Crystal & Space group & System & Theory & Remark & Result \\
\hline
Zn5S4Te & I-4m2 & - & r2SCAN & without LO-TO splitting & highest optical phonon frequency at Γ 321 1/cm \\
RuRhPtAl3 & Amm2 & neutral Al vacancy (next to 6 Al, 2 Pt, 2 Rh and 4 Ru), 24-atom cell & r2SCAN & - & density of states within about 0.4 eV of the Fermi energy 0.236 states/eV per atom \\
AlSiTe & R$\bar{3}$m, #166 & +3% [1$\bar{1}$00]/[0001] shear strain & r²SCAN+rVV10 & - & lowest zone-center optical phonon frequency (negative if imaginary) 44.34 1/cm; orientation-averaged phonon thermal conductivity at 300 K 21.01 W/m-K; κ$_{L}$ perpendicular to c at 300 K 30.29 W/m-K; c-axis κ$_{lat}$ at 300 K 2.455 W/m-K; direction-averaged lattice contribution to the thermal conductivity at 300 K with every element isotopically pure 23.47 W/m-K \\
Sr3ScCrO6 & R-3c & - & r²SCAN+U shifted to the HSE06 gap & - & n$_{o}$(589 nm) 1.94; refractive index at 589 nm for light polarized along c 2.07 \\
barium titanate & C222$_{1}$, #20 & K$_{\mathrm{Ba}}$, 8c (0.01, 0.33, 0.1) & r²SCAN with HSE06 band edges & - & number of unpaired electrons in the +1 charge state 0.00; number of unpaired electrons in the 0 charge state 1; number of unpaired electrons in the -1 charge state 0.00 \\
Zr2MoAl & P4/mmm & - & r2SCAN & - & Zr 4d electron count per atom (filled states) 3.1; occupied Zr 4d band center relative to the Fermi level -1.72 eV; Mo 4d electron count per atom (filled states) 5.4; occupied Mo 4d band center relative to the Fermi level -1.49 eV; Al 3p electron count per atom (filled states) 2.3; occupied Al 3p band center relative to the Fermi level -2.20 eV \\
Ba$_{2}$InO$_{6}$Sc & Fm$\bar{3}$m, #225 & - & r2SCAN & - & net spin moment 0.20 μ_B/atom \\
CoFe$_{6}$Pt & R$\bar{3}$m, #166 & - & r2SCAN & - & absorptive part of the interband relative permittivity at 3 eV 13; absorptive part of the interband relative permittivity at 5 eV 5.7 \\
Br$_{4}$InNa$_{2}$Rb & P2/m, #10 & - & HSE06 & - & computed band gap 3.50 eV \\
HfLa$_{2}$O$_{6}$Sr & R3, #146 & - & r2SCAN & - & incompressibility 111 GPa \\
CuMg2Nb2O8 & C2/c & - & r2SCAN & - & energy above the hull (EAH) 61 meV atom⁻¹; E$_{coh}$ 5.89 eV atom⁻¹; theoretical density 4.92 g cm⁻³ \\
BCl$_{12}$Y$_{7}$ & R$\bar{3}$, #148 & - & r²SCAN+rVV10 & - & DOS at E$_{F}$ 0.27 per eV per atom \\